Computed values

lithium bismuth chloride (LiBiCl₄) (P2/c, monoclinic) by r²SCAN+rVV10 => unit cell volume (12 atoms) 296.9 Å³